We ran r2SCAN on Y3Rh2Cu2Zn4 (Immm) and found that its ρ is 7.22 g/cm3, its cohesive energy per atom is 3.84 eV per atom and its D(EF) is 0.483 per eV per atom.

When RbTlTe (F-43m) is calculated with r²SCAN+rVV10, the ρ is 5.09 g/cm3, the decomposition energy ΔEd (compound minus competing phases) is 85 meV/atom and the cohesive energy per atom is 2.57 eV per atom.

When trigonal Na4Li2Sc4S9 (P3m1) (nonmagnetic calculation) is calculated with r2SCAN, the ρ is 2.55 g/cm3 and the cohesive energy per atom is 4.53 eV per atom.

We ran r2SCAN on tetragonal Os2Al2Si (I4/mmm) and found that its ρ is 11.58 g/cm3, its cohesive energy per atom is 6.08 eV per atom and its D(EF) is 0.04 per eV per atom.

We ran r²SCAN+rVV10 on Ca2Y2S5 (Cmcm) and found that its ρ is 3.27 g/cm3, its decomposition energy ΔEd (compound minus competing phases) is 18 meV/atom and its cohesive energy per atom is 5.60 eV per atom.

We ran PBE on orthorhombic PbAlB2O5F (Pmn21) and found that its ρ is 4.78 g/cm3, its decomposition energy ΔEd (compound minus competing phases) is 29 meV/atom and its cohesive energy per atom is 5.99 eV per atom.

When tetragonal TiBe2ZnGe2 (P4mm) is calculated with r²SCAN+rVV10, the ρ is 5.61 g/cm3, the cohesive energy per atom is 3.78 eV per atom and the D(EF) is 0.396 per eV per atom.

We ran PBEsol on ZnCd3Se4 (Cm) and found that its ρ is 5.586 g/cm3, its nearest-neighbor distance averaged over all atoms is 2.541 Å, its a is 15.64 Å, its lattice parameter b is 4.215 Å, its cell length c is 7.319 Å and its ∠(a, c) of the conventional cell is 117.7 °.

We ran r2SCAN on tetragonal LiTlCa2O4 (I4/mmm) and found that its ρ is 5.67 g/cm3.

When orthorhombic Cs2MnO4 (Cmc21) is calculated with r²SCAN+U, the ρ is 4.26 g/cm3.

When tetragonal HoNi2Ge2 (I4/mmm) is calculated with r2SCAN, the ρ is 9.03 g/cm3, the decomposition energy ΔEd (compound minus competing phases) is -41 meV/atom and the D(EF) is 0.61 per eV per atom.

When shandite-type Pd3Pb2Se2 is calculated with PBEsol, the ρ is 10.12 g/cm3 and the D(EF) is 0.48 per eV per atom. Experiment gives Pd3Pb2Se2 (phase not stated) a density of 10.1 g/cm³ (X-ray density).

We ran r²SCAN+D4 on Cd(OH)2 (Imm2) and found that its ρ is 4.84 g/cm3 and its decomposition energy ΔEd (compound minus competing phases) is 77 meV/atom. In experiments on Cd(OH)2 (P-3m1), the density is 4.79 g/cm³ (given as specific gravity).

When trigonal TaInN2 (P3m1) is calculated with PBEsol, the ρ is 7.547 g/cm3, the nearest-neighbor distance averaged over all atoms is 2.008 Å, the a is 3.340 Å, the cell length c is 7.372 Å and the average In-site bond length (4 nearest neighbors) is 2.578 Å.

When rhombohedral Rb3TlF6 (R-3) is calculated with r2SCAN, the ρ is 4.56 g/cm3, the decomposition energy ΔEd (compound minus competing phases) is 15 meV/atom and the cohesive energy per atom is 3.60 eV per atom.

We ran PBE on Ca2MnAsCl3 (P4/mmm) and found that its ρ is 2.92 g/cm3, its decomposition energy ΔEd (compound minus competing phases) is 247 meV/atom and its cohesive energy per atom is 3.67 eV per atom.

We ran PBEsol on hexagonal TiP (P63/mmc) and found that its ρ is 4.269 g/cm3, its nearest-neighbor distance averaged over all atoms is 2.486 Å, its a is 3.445 Å, its cell length c is 5.968 Å and its average Ti-site bond length (6 nearest neighbors) is 2.486 Å. In experiments on TiP (phase not stated), the density is 4.08 g/cm³ (hexagonal).

We ran r²SCAN+rVV10 on Li2V5F12 (P-3) and found that its ρ is 3.73 g/cm3, its decomposition energy ΔEd (compound minus competing phases) is 76 meV/atom and its cohesive energy per atom is 5.04 eV per atom.

We ran r²SCAN+rVV10 on tetragonal RbCoO2 (I-42d) and found that its ρ is 4.71 g/cm3 and its cohesive energy per atom is 4.35 eV per atom. Experiment gives RbCoO2 (orthorhombic, Pbca) a density of 4.46 g/cm³ (powder, directly measured, not X-ray density).

We ran r²SCAN+rVV10 on trigonal BaZnO2 (P3221) and found that its ρ is 5.88 g/cm3, its decomposition energy ΔEd (compound minus competing phases) is 7 meV/atom and its cohesive energy per atom is 4.71 eV per atom.

When monoclinic Y2S3 (C2/m) is calculated with r2SCAN, the ρ is 3.51 g/cm3, the decomposition energy ΔEd (compound minus competing phases) is 22 meV/atom and the cohesive energy per atom is 5.81 eV per atom. Measurements on Y2S3 (P21/m) find a cohesive energy of 5.91 eV per atom (heats of formation). Measurements on Y2S3 (δ, P21/m) find a density of 3.87 g/cm³.

When monoclinic LuNiF7 (P21) (nonmagnetic calculation) is calculated with r²SCAN+U, the ρ is 5.54 g/cm3.

When rhombohedral Ti2Rh4Sn3 (R-3m) is calculated with r2SCAN, the ρ is 9.27 g/cm3, the cohesive energy per atom is 5.20 eV per atom and the D(EF) is 0.52 per eV per atom.

We ran r2SCAN on MgAlBO4 (Pnma) and found that its ρ is 3.47 g/cm3, its decomposition energy ΔEd (compound minus competing phases) is -8 meV/atom and its cohesive energy per atom is 6.28 eV per atom. When MgAlBO4 (Pnma) is measured, the density is 3.48 g/cm³ (sinhalite, single crystal).

When Sr4N2Te (C2/m) is calculated with r2SCAN, the ρ is 4.08 g/cm3 and the cohesive energy per atom is 3.76 eV per atom.

When monoclinic Ca2FeMoO6 (P21/c) is calculated with r²SCAN+U, the ρ is 4.66 g/cm3 and the decomposition energy ΔEd (compound minus competing phases) is 15 meV/atom.

When Ca2AuSb (Fm-3m) is calculated with PBE, the ρ is 6.21 g/cm3, the decomposition energy ΔEd (compound minus competing phases) is -16 meV/atom and the cohesive energy per atom is 3.31 eV per atom.

We ran r²SCAN+rVV10 on Tl4SnSe3S (P-1) and found that its ρ is 7.28 g/cm3, its decomposition energy ΔEd (compound minus competing phases) is 10 meV/atom and its cohesive energy per atom is 3.15 eV per atom.

When Gd3Ni2 (Pnma) is calculated with PBE, the ρ is 8.26 g/cm3, the decomposition energy ΔEd (compound minus competing phases) is 80 meV/atom, the cohesive energy per atom is 4.37 eV per atom and the D(EF) is 0.94 per eV per atom.

We ran r2SCAN on hexagonal Sm5ZnBi3 (P63/mcm) and found that its ρ is 9.38 g/cm3, its decomposition energy ΔEd (compound minus competing phases) is 29 meV/atom and its D(EF) is 0.79 per eV per atom.

We ran r2SCAN on tetragonal NaNiO (I4/mmm) and found that its ρ is 3.74 g/cm3, its decomposition energy ΔEd (compound minus competing phases) is 153 meV/atom, its cohesive energy per atom is 3.86 eV per atom and its D(EF) is 1.00 per eV per atom.

We ran r²SCAN+rVV10 on PdS (P42/mmc) and found that its ρ is 6.18 g/cm3, its decomposition energy ΔEd (compound minus competing phases) is 25 meV/atom and its cohesive energy per atom is 4.21 eV per atom. When PdS (P42/m) is measured, the cohesive energy is 3.8 eV per atom. When PdS (tetragonal, P42/m) is measured, the density is 6.6 g/cm³ (298.15 K).